Simulation summary

At the r2SCAN+rVV10 level, CuAlO2 (11-20) [R-3m] covered by In (101) [I4/mmm], lattice match 3 (remark: this method failed a lab check: work of separation) shows a work of separation of 0.764 J/m². At the r2SCAN+rVV10 level, the CuZn (110)–tetragonal zirconia-structured HfO2 (101) interface (remark: this method failed a lab check: a work of adhesion's change between two substrates) shows a work of separation of 0.730 J/m², a work of adhesion (at most twice the metal's surface energy) of 0.730 J/m² and a contact angle of 123 degrees. At the r2SCAN+rVV10 level, I-42d CuAlSe2(101) on P63/mmc BaAgSb(10-10) shows a work of separation of 0.55 J/m², a shortest distance across of 2.54 Å and an interface dipole of 0.51 eV. At the r2SCAN+rVV10 level, AlInN2 (100) [Pmc21] [wurtzite (11-20)] covered by VFeSb (110) [F-43m] shows a work of separation of 2.31 J/m², a shortest distance across of 1.94 Å and an interface dipole of 0.02 eV.